{"compound": "tetragonal Br1 Te2 Tl5", "space_group": "No. 140", "method": "r2SCAN+rVV10", "remark": "has imaginary modes", "largest imaginary phonon frequency [cm-1]": -8}
{"compound": "orthorhombic Ba1 O4 Tl1 V1", "space_group": "No. 62", "method": "r²SCAN", "remark": "has imaginary modes", "largest imaginary phonon frequency [cm-1]": -21, "largest phonon frequency in the Brillouin zone [cm-1]": 879, "highest zone-center longitudinal optical phonon frequency [cm-1]": 879}
{"compound": "YOF", "space_group": "Fddd", "method": "r²SCAN", "remark": "has imaginary modes", "largest imaginary phonon frequency [cm-1]": -104, "largest phonon frequency in the Brillouin zone [cm-1]": 609, "highest zone-center longitudinal optical phonon frequency [cm-1]": 609}
{"compound": "Heusler Ni₂NbSn", "method": "r²SCAN", "remark": "has imaginary modes", "largest imaginary phonon frequency [cm-1]": -56, "largest phonon frequency in the Brillouin zone [cm-1]": 222}
{"compound": "BiZnF5", "space_group": "C2/c", "method": "r²SCAN", "remark": "has imaginary modes", "largest imaginary phonon frequency [cm-1]": -17, "largest phonon frequency in the Brillouin zone [cm-1]": 572, "highest zone-center longitudinal optical phonon frequency [cm-1]": 562}
{"compound": "orthorhombic S1 Sn3 Te2", "space_group": "No. 71", "method": "r2SCAN+rVV10", "remark": "has imaginary modes", "largest imaginary phonon frequency [cm-1]": -117}
{"compound": "TaMoO5", "space_group": "C2/c", "method": "r2SCAN+U", "remark": "has imaginary modes", "largest imaginary phonon frequency [cm-1]": -166, "largest phonon frequency in the Brillouin zone [cm-1]": 969}
{"compound": "orthorhombic O5 Sr2 W1", "space_group": "No. 62", "method": "r²SCAN", "remark": "has imaginary modes", "largest imaginary phonon frequency [cm-1]": -89, "largest phonon frequency in the Brillouin zone [cm-1]": 874, "highest zone-center longitudinal optical phonon frequency [cm-1]": 874}
{"compound": "cubic KTaO₃", "method": "r²SCAN", "remark": "has imaginary modes", "largest imaginary phonon frequency [cm-1]": -20, "largest phonon frequency in the Brillouin zone [cm-1]": 929, "highest zone-center longitudinal optical phonon frequency [cm-1]": 798}
{"compound": "CaAg(SeO4)2", "space_group": "C2/m", "method": "r²SCAN", "remark": "has imaginary modes", "largest imaginary phonon frequency [cm-1]": -62, "largest phonon frequency in the Brillouin zone [cm-1]": 949, "highest zone-center longitudinal optical phonon frequency [cm-1]": 949}
{"compound": "orthorhombic Bi1 F11 La2", "space_group": "No. 72", "method": "r²SCAN", "remark": "has imaginary modes", "largest imaginary phonon frequency [cm-1]": -75, "largest phonon frequency in the Brillouin zone [cm-1]": 572, "highest zone-center longitudinal optical phonon frequency [cm-1]": 567}
{"compound": "monoclinic Cr1 F2 S6", "space_group": "No. 12", "method": "r2SCAN+rVV10", "remark": "has imaginary modes", "largest imaginary phonon frequency [cm-1]": -144, "largest phonon frequency in the Brillouin zone [cm-1]": 484}